{"compound": "Ni3PtN", "space_group": "#221", "method": "DFT (r2SCAN)", "total spin moment [μB per formula unit]": 1.58}
{"compound": "C15 YFe2", "space_group": "#227", "method": "HSE06+D3", "total spin moment [μB per formula unit]": 3.9}
{"compound": "Eu4Sb2O", "space_group": "#139", "method": "DFT (r2SCAN)", "total spin moment [μB per formula unit]": 28.0}
{"compound": "FeCoPtNi", "space_group": "#47", "method": "DFT (r2SCAN)", "total spin moment [μB per formula unit]": 5.91}
{"compound": "Ba4HfTi3O12", "space_group": "R3m", "method": "r²SCANh", "total spin moment [μB per formula unit]": 0.00}
{"compound": "Li3LuAt6", "space_group": "#149", "method": "r²SCAN+rVV10", "total spin moment [μB per formula unit]": 0.00}
{"compound": "Zn9Fe3N8", "space_group": "#2", "method": "DFT (r2SCAN)", "total spin moment [μB per formula unit]": 0.00}
{"compound": "Y4C2SBrCl", "space_group": "#186", "method": "DFT (r2SCAN)", "total spin moment [μB per formula unit]": 0.00}
{"compound": "Eu2CuO4", "space_group": "#139", "method": "PW91", "remark": "other calculations of this phase find no net moment", "total spin moment [μB per formula unit]": 11.86}
{"compound": "Y3Ru2Ge3", "space_group": "#63", "method": "DFT (r2SCAN)", "total spin moment [μB per formula unit]": 0.00}
{"compound": "YRhTe", "space_group": "#216", "method": "DFT-PBE", "total spin moment [μB per formula unit]": 0.00}
{"compound": "Na3Bi3PaSe8", "space_group": "#166", "method": "r²SCAN+rVV10", "total spin moment [μB per formula unit]": 0.00}
{"compound": "MnBr2", "space_group": "#12", "method": "hybrid DFT (HSE06)", "total spin moment [μB per formula unit]": 0.00}
{"compound": "Ba2YbSbO6", "space_group": "#225", "method": "DFT (r2SCAN)", "total spin moment [μB per formula unit]": 0.00}
{"compound": "LiIn2", "space_group": "#63", "method": "DFT (r2SCAN)", "total spin moment [μB per formula unit]": 0.00}
{"compound": "SnMoCl6", "space_group": "#3", "method": "r²SCAN+U+rVV10", "total spin moment [μB per formula unit]": 0.00}